- monoclinic Mg2SnCdS4 (C2/m): PBEsol mean distance from the S site to its 6 nearest neighbours 2.702 Å